Simulation summary

PBEsol gives hexagonal EuCl3 a net moment of 6.0 μB/formula unit.
r2SCAN+rVV10 gives Co3Pt7 (space group C2/m) a magnetic moment of 8.71 μB/formula unit.
r2SCAN gives RbPt3B (space group P6/mmm) a magnetic moment per formula unit of 0.00 μB.
r2SCAN+rVV10 predicts that BeGaAsTe (space group R3m) has a net moment per formula unit of 0.00 μB.
r2SCAN predicts that CuAl3O5 (space group No. 164) has a net magnetic moment of 0.00 μB/formula unit.
r2SCAN predicts that Mn2CoPd (space group P4/mmm) has a net magnetic moment per formula unit of 9.25 μB.
r2SCAN predicts that Cu2GeS3 (space group No. 144) has a net magnetic moment per formula unit of 0.00 μB.
r2SCAN+rVV10 predicts that BaMo2As2 (space group No. 187) has a magnetic moment per formula unit of 0.00 μB.